First-principles data

According to r2SCAN+U, HoFeO3 (Pnma) has a principal component of the electric field gradient at the iron site of 1.47 ×10²¹ V/m² and a quadrupole asymmetry parameter for iron of 0.83.